Calculated properties

GGA-PBEsol run on ordered V₃Ge₀.₅Si₀.₅ (space group No. 200) finished: volume of the conventional unit cell (8 atoms) = 103.1 Å³
r2SCAN meta-GGA run on Rh₂Pt (space group No. 139) finished: unit cell volume = 85.45 Å³, number of atoms in the cell = 6
GGA-PBE run on ordered ScSe₀.₇₅S₀.₂₅ (space group No. 221) finished: unit cell volume (8 atoms) = 158.8 Å³
r2SCAN meta-GGA run on Ti2Ru (space group Cmcm) finished: conventional cell volume (12 atoms) = 182.3 Å³
GGA-PBEsol run on Rb₂TlRuF₆ (space group No. 225) finished: conventional cell volume = 751.7 Å³, number of atoms in the cell = 40
r2SCAN meta-GGA run on NaNb₈C₆As₄ (space group No. 10) finished: unit cell volume (Z = 1) = 289.8 Å³
GGA-PBEsol run on LiAg₂H₆ (space group No. 150) finished: conventional cell volume (9 atoms) = 79.76 Å³
GGA-PBEsol run on Co₄Pt₂Ni (space group No. 12) finished: cell volume (14 atoms) = 167.0 Å³